Calculations on Cs3Ag2Cl2Br3 [No. 139] (+2% strain applied along the [110] axis) with DFT-r2SCAN yield a wavenumber of the lowest-lying optical phonon at the Brillouin zone centre (negative if imaginary) of 15.44 cm^-1, an average high-frequency dielectric constant of 2.869 and a long-wavelength index of refraction (isotropic average) of 1.694.
With HSE12s, we obtain for the iron silicide FeSi [No. 221] ((110) in-plane biaxial strain of +2%) a wavenumber of the lowest-lying optical phonon at the Brillouin zone centre (negative if imaginary) of 263.5 cm^-1.
Calculations on MgCdZnHgS4 [No. 25] with PET-OMAD-S (machine-learned potential) yield a wavenumber of the lowest-lying optical phonon at the Brillouin zone centre (negative if imaginary) of 31.35 cm^-1.
Calculations on VPt2 intermetallic [No. 139] with PET-MAD-S 1.6 (machine-learned potential) yield a wavenumber of the lowest-lying optical phonon at the Brillouin zone centre (negative if imaginary) of 118.4 cm^-1.
With r²SCAN+rVV10, we obtain for Ge2Ga2Se5 [R3m] a wavenumber of the lowest-lying optical phonon at the Brillouin zone centre (negative if imaginary) of -44.75 cm^-1.
Calculations on o-Zr3N4 with DFT-r2SCAN yield a wavenumber of the lowest-lying optical phonon at the Brillouin zone centre (negative if imaginary) of 60.86 cm^-1.
Calculations on the yttrium vanadium germanide YV2Ge2 [No. 139] with DFT-r2SCAN yield a wavenumber of the lowest-lying optical phonon at the Brillouin zone centre (negative if imaginary) of 130.9 cm^-1.
Calculations on w-BN [No. 186] ([11-20]–[1-100] shear strain: +2.25%) with DFT-PBEsol yield a wavenumber of the lowest-lying optical phonon at the Brillouin zone centre (negative if imaginary) of 467.4 cm^-1.
With PET-OMat-S (machine-learned potential), we obtain for Mo2NbRu2Cu intermetallic [No. 99] a wavenumber of the lowest-lying optical phonon at the Brillouin zone centre (negative if imaginary) of 86.79 cm^-1.
Calculations on the potassium magnesium copper sulfide KMgCuS2 [No. 13] with HISS yield a wavenumber of the lowest-lying optical phonon at the Brillouin zone centre (negative if imaginary) of 57.32 cm^-1.
With DFT-r2SCAN, we obtain for the indium gallium aluminum antimonide In2GaAl3Sb6 [No. 156] a wavenumber of the lowest-lying optical phonon at the Brillouin zone centre (negative if imaginary) of 26.92 cm^-1, an orientation-averaged phonon thermal conductivity at room temperature of 14.42 W/m-K, a κL (⊥ c, 300 K) of 17.89 W/m-K and an average lattice thermal conductivity of the isotopically pure crystal at room temperature of 14.69 W/m-K.
Calculations on LaRuIrGa2 intermetallic [No. 119] with DFT-HSE06 yield a wavenumber of the lowest-lying optical phonon at the Brillouin zone centre (negative if imaginary) of 67.00 cm^-1.
Calculations on ZrIr2Zn intermetallic [No. 123] with BEEF-vdW yield a wavenumber of the lowest-lying optical phonon at the Brillouin zone centre (negative if imaginary) of 115.8 cm^-1.
With DFT-HSE06, we obtain for HfZr2Ru3 intermetallic [No. 123] (-4.5% strain applied along the [001] axis) a wavenumber of the lowest-lying optical phonon at the Brillouin zone centre (negative if imaginary) of 85.18 cm^-1.
With MACE-MPA-0 (machine-learned potential), we obtain for the barium yttrium telluride BaYTe2 [No. 166] a wavenumber of the lowest-lying optical phonon at the Brillouin zone centre (negative if imaginary) of 77.98 cm^-1.
With r²SCAN+D3(BJ), we obtain for SbO2At [No. 63] a wavenumber of the lowest-lying optical phonon at the Brillouin zone centre (negative if imaginary) of -31.50 cm^-1.